Simulation summary

[r²SCAN+rVV10] TcOCl2 (Immm): average net Bader charge per Tc atom = 1.83 e, average net Bader charge per O atom = -0.91 e, average net Bader charge per Cl atom = -0.46 e
[DFT (r2SCAN)] ScRhPtAu (Pmmm): average net Bader charge per Sc atom = 1.68 e, average net Bader charge per Rh atom = -0.37 e, average net Bader charge per Pt atom = -0.75 e, average net Bader charge per Au atom = -0.56 e
[DFT (r2SCAN)] Ba3Au3Zn8 (C2/m): average net Bader charge per Ba atom = 1.24 e, average net Bader charge per Au atom = -1.10 e, average net Bader charge per Zn atom = -0.05 e
[r²SCAN+U] Cu2MnSbO4 (P-3m1): average net Bader charge per Cu atom = 0.61 e, average net Bader charge per Mn atom = 1.73 e, average net Bader charge per Sb atom = 1.94 e, average net Bader charge per O atom = -1.22 e
[r²SCAN+rVV10] SrPdBi (P6_3/mmc): average net Bader charge per Sr atom = 1.43 e, average net Bader charge per Pd atom = -0.80 e, average net Bader charge per Bi atom = -0.63 e
[r²SCAN+U] NiMn2SnO6 (P1): average net Bader charge per Ni atom = 1.35 e, average net Bader charge per Mn atom = 1.83 e, average net Bader charge per Sn atom = 2.52 e, average net Bader charge per O atom = -1.26 e
[DFT (r2SCAN)] RbKCaF4 (I4mm): average net Bader charge per Rb atom = 0.90 e, average net Bader charge per K atom = 0.90 e, average net Bader charge per Ca atom = 1.65 e, average net Bader charge per F atom = -0.86 e
[DFT (r2SCAN)] Ta6CrPt (I4/mmm): average net Bader charge per Ta atom = 0.34 e, average net Bader charge per Cr atom = -0.12 e, average net Bader charge per Pt atom = -1.91 e